Computed values

Within r²SCAN, cubic K2SeBr6 (potassium hexabromoselenate) (space group #225) is found to have a unit cell volume of 1160 Å³ and a number of atoms in the cell of 36.